Computed values

- MoO2 (001) (P4_2/mnm) on PbSe (100) (Fm-3m): r2SCAN+rVV10 minimum distance across the interface d_min 2.50 angstrom
- P63/mcm Zr5Si3(0001) on P-6m2 InSe(0001): r2SCAN+rVV10 minimum distance across the interface d_min 2.61 angstrom, interface dipole -2.14 eV
- Ba2TiSi2O8 (100) (P4bm) on Si (111) (Fd-3m): r2SCAN+rVV10 minimum distance across the interface d_min 1.67 angstrom
- Ta5B6 (010) (Cmmm) on Cu (110) (Fm-3m), fit 3: r2SCAN+rVV10 minimum distance across the interface d_min 1.97 angstrom
- TaB (001) (Cmcm) on GeTe (100) (Fm-3m): r2SCAN+rVV10 minimum distance across the interface d_min 2.08 angstrom, interface dipole -0.763 eV
- Co (0001) (P6_3/mmc) on InGaO3 (0001) (P6_3/mmc): r2SCAN+rVV10 minimum distance across the interface d_min 1.89 angstrom, interface dipole -0.81 eV
- SiO2 (100) (I-42d) on TiNiSn (110) (F-43m): r2SCAN+rVV10 minimum distance across the interface d_min 1.85 angstrom
- Pd (100) (Fm-3m) on SrS (100) (Fm-3m): r2SCAN+rVV10 minimum distance across the interface d_min 2.57 angstrom, interface dipole 2.33 eV